Simulation summary

Calculations on Bi3RuNb12O36 [P1] with r²SCAN (remark: the magnetic order is undecided) yield a largest atomic magnetic moment of 3.32 Bohr magnetons, a magnetisation μ<sub>0M</sub> of 0.09 T and a magnetic energy difference ΔE = E<sub>other</sub> − E<sub>FM</sub> (lowest-energy other order) of -1 meV per magnetic atom.
With r²SCAN, we obtain for AlPd<sub>2</sub>Ba [#194] a mean atoms-in-molecules (AIM) basin volume for Ba of 28.8 Å³, a mean atoms-in-molecules (AIM) basin volume for Pd of 27.0 Å³ and a mean atoms-in-molecules (AIM) basin volume for Al of 12.6 Å³.
Calculations on NbFeSb [F-43m] with OFR2 yield an elastic stiffness c33 of 338 GPa, an elastic stiffness c44 of 71.6 GPa and an elastic stiffness c66 of 71.6 GPa.
Calculations on Ir<sub>3</sub>Ni [#221] with GGA-PBEsol yield a lowest Γ-point phonon frequency excluding acoustic modes (imaginary reported as negative) of 102.7 cm-1.
Calculations on Ni<sub>5</sub>Fe<sub>2</sub>Cr [#139] (biaxially strained by -3% in the (001) plane) with LDA (VWN) (remark: doubtful) yield a density of states within about 0.2 eV of the Fermi energy of 1.024 states/eV per atom, a spin polarisation in the vicinity of the Fermi level of -62.53 % and a highest spin magnetic moment among all atomic sites of 2.233 Bohr magnetons.
With r2SCAN+rVV10, we obtain for ordered Mg<sub>0.5</sub>Hg<sub>0.5</sub>Te(01-18) [#160] (MgTe (out of MgHgTe<sub>2</sub>) termination above MgHgTe<sub>2</sub>, from the bulk band edges) a VBM depth below vacuum of 5.64 eV.
With PBEsol on HSE06 bands, we obtain for electron carriers in CuAu-ordered GaAs<sub>0.5</sub>P<sub>0.5</sub> [#115] a drift mobility along the a axis at 300 K of 390 cm²/(V s) and a μ<sub>drift</sub> (∥ c, 300 K) of 690 cm²/(V s).
With r²SCAN, we obtain for BaGe2O5 [Cmce] a number of 2p electrons per oxygen atom in filled states of 5.1 and a band center ε_2p − E<sub>VBM</sub> of occupied O states of -2.58 eV.
With r²SCAN, we obtain for MnNiZn2 [I4/mmm] a C<sub>11</sub> of 146 GPa, a C<sub>12</sub> of 126 GPa, a C<sub>13</sub> of 107 GPa, a C<sub>33</sub> of 115 GPa, a C<sub>44</sub> of 97.9 GPa and a C<sub>66</sub> of 69.5 GPa.
With r2SCAN shifted to the HSE06 gap+SOC, we obtain for BaAg2PbCl6 [R3] a n(0) of 1.92, a high-frequency dielectric constant of 3.67, a RI at 589 nm of 1.97, a birefringence in the long-wavelength limit of 0.056, a birefringence at 589 nm of 0.066 and an Abbe number V<sub>d</sub> of 24.
With r²SCAN, we obtain for AsNi2GaO6 [R3] (on the lattice of SbNi2GaO6) an elastic stiffness c33 of 224.7 GPa, an elastic stiffness c44 of 37.01 GPa, a highest spin magnetic moment among all atomic sites of 1.662 Bohr magnetons, a Poisson's ratio (Hill) of 0.325, a polycrystalline P-wave velocity of 5.713 km/s and a speed of sound (shear waves, polycrystal) of 2.908 km/s.
With r²SCAN, we obtain for Ga<sub>2</sub>CuZr [#123] an ε′(633 nm) of 7.2 and an imaginary part of the dielectric function at 633 nm of 15.
With HSE, we obtain for GaPtLaN [#129] ([100] axis strained uniaxially by +2.4%) a density of states within about 0.2 eV of the Fermi energy of 0.245 states/eV per atom.
Calculations on Ba3AlO4 [Pnma] with r²SCAN yield a root-mean-square displacement of barium atoms along a at 298 K of 0.093 angstrom, a root-mean-square displacement of barium atoms along b at 298 K of 0.090 angstrom, an rms displacement of Ba along c at 298 K of 0.100 angstrom, a root-mean-square displacement of aluminum atoms along a at 298 K of 0.078 angstrom, a root-mean-square displacement of aluminum atoms along b at 298 K of 0.074 angstrom and an rms displacement of Al along c at 298 K of 0.080 angstrom.
Calculations on the junction between In<sub>0.625</sub>Ga<sub>0.375</sub>P<sub>0.4375</sub>Sb<sub>0.5625</sub> and GaSb, coherently strained to (001)-oriented GaSb with HSE06+SOC yield a conduction band step from In<sub>0.625</sub>Ga<sub>0.375</sub>P<sub>0.4375</sub>Sb<sub>0.5625</sub> to GaSb of 0.357 eV, a valence band step from GaSb to In<sub>0.625</sub>Ga<sub>0.375</sub>P<sub>0.4375</sub>Sb<sub>0.5625</sub> of -0.266 eV, a calculated energy gap of In<sub>0.625</sub>Ga<sub>0.375</sub>P<sub>0.4375</sub>Sb<sub>0.5625</sub> of 0.499 eV and a calculated energy gap of GaSb of 0.589 eV.
Calculations on Sn<sub>2</sub>Pd<sub>2</sub>AgNi [#156] with MACE-MPA-0 (machine-learned potential) yield a bulk modulus B<sub>0</sub> of 103 GPa.